Simulation summary

[r2SCAN+U] strontium calcium manganese oxide SrCa3MnO5 (space group Cm): crystal density = 4.10 g/cm^3, energy above the lowest-energy combination of other phases = 45 meV/atom
[DFT-r2SCAN] LaIrP (space group P63/mmc): crystal density = 9.62 g/cm^3, energy of cohesion = 6.11 eV atom⁻¹, DOS at the Fermi level = 0.806 per eV per atom
[r2SCAN+rVV10] rubidium zinc antimonide RbZnSb (space group P4/nmm): crystal density = 4.98 g/cm^3, energy above the lowest-energy combination of other phases = 50 meV/atom, energy of cohesion = 2.21 eV atom⁻¹, DOS at the Fermi level = 0.14 per eV per atom
[DFT-r2SCAN] lithium yttrium rhodium silicide LiY4RhSi4 (space group C2/m): crystal density = 4.77 g/cm^3, energy above the lowest-energy combination of other phases = 25 meV/atom, energy of cohesion = 5.09 eV atom⁻¹, DOS at the Fermi level = 0.38 per eV per atom
[DFT-r2SCAN] pyrite-type PdS2 (space group Pa-3): crystal density = 5.44 g/cm^3, energy above the lowest-energy combination of other phases = 75 meV/atom, energy of cohesion = 3.61 eV atom⁻¹, DOS at the Fermi level = 0.61 per eV per atom [measured: PdS2 (Pbca): density = 4.75 g/cm³]
[DFT-r2SCAN] manganese iron chloride MnFeCl4 (space group P2_12_12): crystal density = 3.28 g/cm^3, energy above the lowest-energy combination of other phases = 13 meV/atom, energy of cohesion = 3.52 eV atom⁻¹
[DFT-PBE] VCoB (space group P-62m): crystal density = 7.02 g/cm^3, energy above the lowest-energy combination of other phases = 30 meV/atom, energy of cohesion = 6.09 eV atom⁻¹, DOS at the Fermi level = 0.73 per eV per atom
[DFT-r2SCAN] calcium ytterbium ruthenium oxide Ca2YbRuO6 (space group P2_1/c): crystal density = 6.00 g/cm^3, energy above the lowest-energy combination of other phases = -4 meV/atom, energy of cohesion = 5.59 eV atom⁻¹